Simulation summary

[r2SCAN+DMFT at 600 K] bixbyite Ti2O3 (Ia-3), double counting: following, bands: r2scan, kelvin: 600: relative contribution of one type of magnetic ion to the states at the poorer band edge (DMFT) = 92 %